tetragonal MgFeRh2C (P4/mmm, #123)
functional: r²SCAN
field gradient Vzz (Mg): -0.72 ×10²¹ V/m²
field gradient's asymmetry (Mg): 0.00
quadrupole coupling size (Mg): 3.45 MHz
highest NQR line (Mg): 1.04 MHz
field gradient Vzz (Fe): -11.4 ×10²¹ V/m²
field gradient's asymmetry (Fe): 0.00

monoclinic Y2RuSi (P21/m, #11)
functional: r²SCAN
field gradient Vzz (Ru): -10.2 ×10²¹ V/m²
field gradient's asymmetry (Ru): 0.65
quadrupole coupling size (Ru): 113 MHz
highest NQR line (Ru): 31.7 MHz
field gradient Vzz (Si): 0.71 ×10²¹ V/m²
field gradient's asymmetry (Si): 0.88